Simulation summary

## ThCr2Si2-type SmCo2Si2
r2SCAN meta-GGA results
unscreened plasma frequency: 4.07 eV
√⟨v_F²⟩: 4.61 ×10⁵ m/s
resistivity–mean free path product (ρλ): 14.8 ×10⁻¹⁶ Ω m²
min. plasma freq.: 3.42 eV
maximum plasma frequency: 5.12 eV
product of bulk resistivity and mean free path (ρ_0λ) along the optimal axis: 10.5 ×10⁻¹⁶ Ω m²

## ErCoGe2 in Cmcm
r2SCAN meta-GGA results
unscreened plasma frequency: 4.73 eV
√⟨v_F²⟩: 6.03 ×10⁵ m/s
resistivity–mean free path product (ρλ): 13.6 ×10⁻¹⁶ Ω m²
min. plasma freq.: 2.64 eV
maximum plasma frequency: 5.88 eV
product of bulk resistivity and mean free path (ρ_0λ) along the optimal axis: 9.13 ×10⁻¹⁶ Ω m²

## RuV3S6 in P6_322, hexagonal
r2SCAN meta-GGA results
unscreened plasma frequency: 0.53 eV
√⟨v_F²⟩: 1.10 ×10⁵ m/s
resistivity–mean free path product (ρλ): 213 ×10⁻¹⁶ Ω m²
min. plasma freq.: 0.50 eV
maximum plasma frequency: 0.59 eV
product of bulk resistivity and mean free path (ρ_0λ) along the optimal axis: 180 ×10⁻¹⁶ Ω m²

## La2SnSb4 in P-4m2, tetragonal
r2SCAN+rVV10 results
unscreened plasma frequency: 3.43 eV
√⟨v_F²⟩: 7.15 ×10⁵ m/s
resistivity–mean free path product (ρλ): 33.0 ×10⁻¹⁶ Ω m²
min. plasma freq.: 1.82 eV
maximum plasma frequency: 4.00 eV
product of bulk resistivity and mean free path (ρ_0λ) along the optimal axis: 25.8 ×10⁻¹⁶ Ω m²

## Cu2SnGeAs4 in I-4, tetragonal
r2SCAN meta-GGA results
unscreened plasma frequency: 3.97 eV
√⟨v_F²⟩: 4.88 ×10⁵ m/s
resistivity–mean free path product (ρλ): 17.6 ×10⁻¹⁶ Ω m²
min. plasma freq.: 3.91 eV
maximum plasma frequency: 4.09 eV
product of bulk resistivity and mean free path (ρ_0λ) along the optimal axis: 17.3 ×10⁻¹⁶ Ω m²

## YSc2MgRh4 in R-3m, rhombohedral
r2SCAN meta-GGA results
unscreened plasma frequency: 4.89 eV
√⟨v_F²⟩: 7.32 ×10⁵ m/s
resistivity–mean free path product (ρλ): 15.9 ×10⁻¹⁶ Ω m²
min. plasma freq.: 4.81 eV
maximum plasma frequency: 5.03 eV
product of bulk resistivity and mean free path (ρ_0λ) along the optimal axis: 15.0 ×10⁻¹⁶ Ω m²

## Hf2Ni3Ga5 in Cmc2_1, orthorhombic
r2SCAN meta-GGA results
unscreened plasma frequency: 3.39 eV
√⟨v_F²⟩: 4.31 ×10⁵ m/s
resistivity–mean free path product (ρλ): 19.3 ×10⁻¹⁶ Ω m²
min. plasma freq.: 1.75 eV
maximum plasma frequency: 5.08 eV
product of bulk resistivity and mean free path (ρ_0λ) along the optimal axis: 9.05 ×10⁻¹⁶ Ω m²

## La3Y4Te8 in C2/m, monoclinic
r2SCAN+rVV10 results
unscreened plasma frequency: 3.52 eV
√⟨v_F²⟩: 5.78 ×10⁵ m/s
resistivity–mean free path product (ρλ): 24.5 ×10⁻¹⁶ Ω m²
min. plasma freq.: 3.46 eV
maximum plasma frequency: 3.59 eV
product of bulk resistivity and mean free path (ρ_0λ) along the optimal axis: 23.6 ×10⁻¹⁶ Ω m²

## TaVS4 in P2/m, monoclinic
r2SCAN+rVV10 results
unscreened plasma frequency: 1.94 eV
√⟨v_F²⟩: 3.02 ×10⁵ m/s
resistivity–mean free path product (ρλ): 42.9 ×10⁻¹⁶ Ω m²
min. plasma freq.: 0.53 eV
maximum plasma frequency: 3.12 eV
product of bulk resistivity and mean free path (ρ_0λ) along the optimal axis: 17.5 ×10⁻¹⁶ Ω m²

## Ba2Sr3Pd2 in C2/m, monoclinic
r2SCAN meta-GGA results
unscreened plasma frequency: 1.76 eV
√⟨v_F²⟩: 2.99 ×10⁵ m/s
resistivity–mean free path product (ρλ): 50.4 ×10⁻¹⁶ Ω m²
min. plasma freq.: 1.70 eV
maximum plasma frequency: 1.84 eV
product of bulk resistivity and mean free path (ρ_0λ) along the optimal axis: 44.0 ×10⁻¹⁶ Ω m²

## La3PtGa3 in Imm2, orthorhombic
r2SCAN meta-GGA results
unscreened plasma frequency: 2.35 eV
√⟨v_F²⟩: 2.46 ×10⁵ m/s
resistivity–mean free path product (ρλ): 23.6 ×10⁻¹⁶ Ω m²
min. plasma freq.: 1.50 eV
maximum plasma frequency: 3.05 eV
product of bulk resistivity and mean free path (ρ_0λ) along the optimal axis: 14.7 ×10⁻¹⁶ Ω m²

## Pd2AuO4 in I4_1/a, tetragonal
r2SCAN meta-GGA results
unscreened plasma frequency: 2.87 eV
√⟨v_F²⟩: 5.02 ×10⁵ m/s
resistivity–mean free path product (ρλ): 30.9 ×10⁻¹⁶ Ω m²
min. plasma freq.: 0.46 eV
maximum plasma frequency: 3.50 eV
product of bulk resistivity and mean free path (ρ_0λ) along the optimal axis: 20.9 ×10⁻¹⁶ Ω m²

## ScAuSi in Pnma, orthorhombic
r2SCAN meta-GGA results
unscreened plasma frequency: 1.42 eV
√⟨v_F²⟩: 2.70 ×10⁵ m/s
resistivity–mean free path product (ρλ): 69.9 ×10⁻¹⁶ Ω m²
min. plasma freq.: 1.05 eV
maximum plasma frequency: 1.66 eV
product of bulk resistivity and mean free path (ρ_0λ) along the optimal axis: 51.5 ×10⁻¹⁶ Ω m²

## Y5Pd4Cu in P4/mmm, tetragonal
r2SCAN meta-GGA results
unscreened plasma frequency: 5.35 eV
√⟨v_F²⟩: 6.13 ×10⁵ m/s
resistivity–mean free path product (ρλ): 11.0 ×10⁻¹⁶ Ω m²
min. plasma freq.: 5.22 eV
maximum plasma frequency: 5.42 eV
product of bulk resistivity and mean free path (ρ_0λ) along the optimal axis: 10.4 ×10⁻¹⁶ Ω m²

## Sc2CuAl3 in Pmm2, orthorhombic
r2SCAN meta-GGA results
unscreened plasma frequency: 4.22 eV
√⟨v_F²⟩: 4.37 ×10⁵ m/s
resistivity–mean free path product (ρλ): 13.6 ×10⁻¹⁶ Ω m²
min. plasma freq.: 3.71 eV
maximum plasma frequency: 5.06 eV
product of bulk resistivity and mean free path (ρ_0λ) along the optimal axis: 10.3 ×10⁻¹⁶ Ω m²

## Ca2Pt4Al3 in Cmce, orthorhombic
r2SCAN meta-GGA results
unscreened plasma frequency: 3.70 eV
√⟨v_F²⟩: 5.28 ×10⁵ m/s
resistivity–mean free path product (ρλ): 20.5 ×10⁻¹⁶ Ω m²
min. plasma freq.: 3.55 eV
maximum plasma frequency: 3.84 eV
product of bulk resistivity and mean free path (ρ_0λ) along the optimal axis: 18.6 ×10⁻¹⁶ Ω m²

## ZrNb3Zn8 in P3m1, trigonal
r2SCAN meta-GGA results
unscreened plasma frequency: 1.75 eV
√⟨v_F²⟩: 1.90 ×10⁵ m/s
resistivity–mean free path product (ρλ): 36.0 ×10⁻¹⁶ Ω m²
min. plasma freq.: 1.28 eV
maximum plasma frequency: 1.94 eV
product of bulk resistivity and mean free path (ρ_0λ) along the optimal axis: 30.4 ×10⁻¹⁶ Ω m²

## La2Pd3PtP4 in P-4m2, tetragonal
r2SCAN meta-GGA results
unscreened plasma frequency: 3.82 eV
√⟨v_F²⟩: 5.91 ×10⁵ m/s
resistivity–mean free path product (ρλ): 20.6 ×10⁻¹⁶ Ω m²
min. plasma freq.: 2.52 eV
maximum plasma frequency: 4.32 eV
product of bulk resistivity and mean free path (ρ_0λ) along the optimal axis: 15.8 ×10⁻¹⁶ Ω m²

## CeCuAl3 in I4mm, tetragonal
r2SCAN meta-GGA results
unscreened plasma frequency: 3.04 eV
√⟨v_F²⟩: 4.41 ×10⁵ m/s
resistivity–mean free path product (ρλ): 24.4 ×10⁻¹⁶ Ω m²
min. plasma freq.: 2.76 eV
maximum plasma frequency: 3.16 eV
product of bulk resistivity and mean free path (ρ_0λ) along the optimal axis: 22.3 ×10⁻¹⁶ Ω m²

## Mg6Ag2Zn in P-3m1
r2SCAN meta-GGA results
unscreened plasma frequency: 6.83 eV
√⟨v_F²⟩: 11.1 ×10⁵ m/s
resistivity–mean free path product (ρλ): 12.2 ×10⁻¹⁶ Ω m²
min. plasma freq.: 6.39 eV
maximum plasma frequency: 7.04 eV
product of bulk resistivity and mean free path (ρ_0λ) along the optimal axis: 11.8 ×10⁻¹⁶ Ω m²

## Ti2VGa2 in P4/mbm, tetragonal
r2SCAN meta-GGA results
unscreened plasma frequency: 1.93 eV
√⟨v_F²⟩: 2.27 ×10⁵ m/s
resistivity–mean free path product (ρλ): 32.8 ×10⁻¹⁶ Ω m²
min. plasma freq.: 1.60 eV
maximum plasma frequency: 2.07 eV
product of bulk resistivity and mean free path (ρ_0λ) along the optimal axis: 28.7 ×10⁻¹⁶ Ω m²

## Zr4CoSi in P4/mcc
r2SCAN meta-GGA results
unscreened plasma frequency: 2.54 eV
√⟨v_F²⟩: 2.29 ×10⁵ m/s
resistivity–mean free path product (ρλ): 19.5 ×10⁻¹⁶ Ω m²
min. plasma freq.: 2.26 eV
maximum plasma frequency: 3.03 eV
product of bulk resistivity and mean free path (ρ_0λ) along the optimal axis: 14.5 ×10⁻¹⁶ Ω m²

## Zn3Ga2Al2 in P-1
r2SCAN meta-GGA results
unscreened plasma frequency: 7.82 eV
√⟨v_F²⟩: 11.4 ×10⁵ m/s
resistivity–mean free path product (ρλ): 9.76 ×10⁻¹⁶ Ω m²
min. plasma freq.: 6.43 eV
maximum plasma frequency: 8.64 eV
product of bulk resistivity and mean free path (ρ_0λ) along the optimal axis: 8.58 ×10⁻¹⁶ Ω m²

## TiNb3Mn4 in P4/mmm, tetragonal
r2SCAN meta-GGA results
unscreened plasma frequency: 5.06 eV
√⟨v_F²⟩: 5.73 ×10⁵ m/s
resistivity–mean free path product (ρλ): 12.2 ×10⁻¹⁶ Ω m²
min. plasma freq.: 4.74 eV
maximum plasma frequency: 5.21 eV
product of bulk resistivity and mean free path (ρ_0λ) along the optimal axis: 11.7 ×10⁻¹⁶ Ω m²